orthorhombic Mg$_2$Zn$_2$Ga (Immm, orthorhombic); r2SCAN; hull distance: 63 meV atom⁻¹; cohesive energy: 1.95 eV atom⁻¹; total density of states (TDOS) at E$_F$: 0.24 per eV per atom; bare Sommerfeld coefficient: 2.80 mJ/(mol K²); ρ$_{calc}$: 4.62 g/cc